formula & space group & theory & remark & total spin moment per formula unit [μB] \\
\hline
eta-carbide-type Zr$_{3}$Zn$_{3}$O & - & r2SCAN meta-GGA & - & 0.32 \\
monoclinic cobalt thiophosphate (CoPS$_{3}$) & #12 & HSE06 hybrid DFT & other calculations of this phase find no net moment & 1.0 \\
monoclinic MnCo$_{3}$ & #10 & DFT (PBEsol) & another spin order may be lower & 8.24 \\
hexagonal Hf$_{3}$SiC$_{2}$ & #194 & r2SCAN meta-GGA & - & 0.00 \\
trigonal MgSb$_{3}$Te$_{2}$ & #164 & r2SCAN+rVV10 & - & 0.00 \\
orthorhombic CaAl$_{2}$Se$_{4}$ & #66 & r2SCAN+rVV10 & - & 0.00 \\
tetragonal SmSbTe & #129 & SCAN & other calculations of this phase find no net moment & 5.29 \\
Tl3HgNbO5 & Cm & r2SCAN+rVV10 & - & 0.00 \\
MnScIrO6 & P-31c & r2SCAN+U & - & 1.00 \\
LiNi3AlO8 & R-3m & r2SCAN+U & - & 0.00 \\
monoclinic RbUI$_{6}$ & #12 & r2SCAN+rVV10 & - & 0.00 \\
tetragonal Fe$_{13}$CoIr$_{2}$ & #123 & rev-vdW-DF2 & another spin order may be lower & 34.68 \\
tetragonal MnCo$_{3}$Ga$_{4}$ & #123 & PBEsol+SOC & - & 2.31 \\
tetragonal Ba$_{4}$Co$_{2}$S$_{4}$I$_{5}$ & #87 & r2SCAN+rVV10 & the magnetic order is undecided & 1.00 \\
tetragonal Li$_{8}$Sr & #126 & r2SCAN meta-GGA & - & 0.00 \\
trigonal dichromium tritelluride (Cr$_{2}$Te$_{3}$) & #163 & r2SCAN meta-GGA & - & 6.0 \\